LiPdAg6 (Fm-3m) by DFT-r2SCAN → unit cell volume 531.2 Å³, number of formula units Z 4
In4Ga2Al2Sb3As5 (Cm) by PET-OMAD-S (machine-learned potential) → conventional cell volume 885.1 Å³, number of formula units Z 2, volume per atom 27.66 Å³
EuTiO3 (Pm-3m) by DFT-HSE06 → unit cell volume (Z = 1) 59.10 Å³
BaCd2As2 (C2/m) by DFT-PBEsol → unit cell volume 268.1 Å³, number of formula units Z 2, volume per atom 26.81 Å³
Cs2NaTlI4 (P2/m) by r2SCAN+rVV10 → volume of the conventional unit cell 370.0 Å³, number of atoms in the cell 8
PbSi2N4 (Cc) by DFT-PBEsol → volume of the conventional unit cell 331.1 Å³, number of formula units Z 4
TcRhSb2 (Pmn21) by r2SCAN+rVV10 → unit-cell volume 147.8 Å³, number of formula units Z 2
AuCo2BiO4 (C2/m) by DFT-PBEsol → volume of the conventional unit cell 191.4 Å³, number of formula units Z 2
Sn12Ge4O31S (Fmm2) by DFT-HSE06 → unit cell volume 2225 Å³, number of atoms in the cell 192
NaPt2P (P4/nmm) by DFT-r2SCAN → unit cell volume 154.2 Å³, number of atoms in the cell 8
In3P2As (Imm2) by PET-MAD-S 1.6+D3(BJ) (machine-learned potential) → volume of the conventional unit cell 314.5 Å³, number of atoms in the cell 12, volume per atom 26.21 Å³
MgPd5Si (P4/mmm) by DFT-r2SCAN → unit-cell volume (7 atoms) 106.8 Å³
Cd3SeTe2 (Imm2) by MACE-MPA-0 (machine-learned potential) → volume of the unit cell 412.5 Å³, number of formula units Z 2, volume per atom 34.37 Å³
SrYAlTiO6 (R3) by DFT-r2SCAN → volume of the conventional unit cell (hexagonal axes, Z = 3) 331.2 Å³
Li2NbSe2 (Fmm2) by SevenNet-0 (machine-learned potential) → volume of the unit cell (40 atoms) 852.7 Å³, volume per atom 21.32 Å³
PZT 50/50 (Pb2ZrTiO6) (Pmm2) by DFT-PBE → unit cell volume 143.4 Å³, number of atoms in the cell 10
L12 CrPt3 (Pm-3m) by DFT-r2SCAN → cell volume (Z = 1) 59.10 Å³
La13Rh4Sb9Se4 (R3) by DFT-PBEsol → cell volume V (hexagonal axes, Z = 3) 2612 Å³, volume per atom 29.02 Å³
PdGe (P63/mmc) by DFT-r2SCAN → cell volume V 67.36 Å³, number of atoms in the cell 4
bismuth-I by DFT-PBE → cell volume V (hexagonal axes, 6 atoms) 220.6 Å³
WReS2Se2 (P-6m2) by r2SCAN+rVV10 → volume of the conventional unit cell 117.9 Å³, number of formula units Z 1
In4GaN3As2 (R3m) by DFT-HSE06 → cell volume V (hexagonal axes) 573.8 Å³, number of formula units Z 3
BaSrZrTiO6 (Pmm2) by rigid-ion Morse (force field) (remark: doubtful) → cell volume V (10 atoms) 134.9 Å³, volume per atom 13.49 Å³
Na5H4F (R-3m) by PET-MAD-S 1.6 (machine-learned potential) → unit cell volume (hexagonal axes) 396.7 Å³, number of formula units Z 3, volume per atom 13.22 Å³